DFT results

| compound | symmetry | functional | result |
|---|---|---|---|
| HfP2 | P4/nmm | r²SCAN | ε″ (interband, 0.5 eV) 32; ε″ (interband, 0.75 eV) 21; ε″ (interband, 1 eV) 14; ε″ (interband, 1.25 eV) 9.8; ε″ (interband, 1.5 eV) 10; ε″ (interband, 2 eV) 24 |
| TiTa₂Ir₉ | P4/mmm, #123 | r²SCAN | ε″ (interband, 3 eV) 38; ε″ (interband, 5 eV) 13 |
| Sc₃MgAu₂ | Pmc2₁, #26 | r²SCAN | ε″ (interband, 0.5 eV) 66; ε″ (interband, 0.75 eV) 45; ε″ (interband, 1 eV) 34; ε″ (interband, 1.25 eV) 25; ε″ (interband, 1.5 eV) 21; ε″ (interband, 2 eV) 14 |
| Ag₂PSe₄ | Cmcm, #63 | r²SCAN | ε″ (interband, 3 eV) 6.7; ε″ (interband, 5 eV) 5.7 |
| Hf3Zr3AlSb2 | P-62m | r²SCAN | ε″ (interband, 0.5 eV) 30; ε″ (interband, 0.75 eV) 35; ε″ (interband, 1 eV) 33; ε″ (interband, 1.25 eV) 31; ε″ (interband, 1.5 eV) 29; ε″ (interband, 2 eV) 22 |
| Zr₂CuGa₃ | P6₃/mmc, #194 | r²SCAN | ε″ (interband, 3 eV) 17; ε″ (interband, 5 eV) 13 |
| Y6As2P3Te | C2/m | r²SCAN | ε″ (interband, 0.5 eV) 1.7; ε″ (interband, 0.75 eV) 0.46; ε″ (interband, 1 eV) 0.27; ε″ (interband, 1.25 eV) 0.37; ε″ (interband, 1.5 eV) 2.3; ε″ (interband, 2 eV) 7.7 |
| pyrite-type IrTe₂ | - | r²SCAN | ε″ (interband, 0.5 eV) 44; ε″ (interband, 0.75 eV) 21; ε″ (interband, 1 eV) 21; ε″ (interband, 1.25 eV) 14; ε″ (interband, 1.5 eV) 7.2; ε″ (interband, 2 eV) 8.3 |